Calculated properties

* cubic Yb4Mg4Fe3H22 in P-43m: r²SCAN bandgap calculated with spin–orbit coupling (SOC) 0.00 eV
* triclinic Pb3LaMo4O15N in P1: HSE bandgap calculated with spin–orbit coupling (SOC) 3.19 eV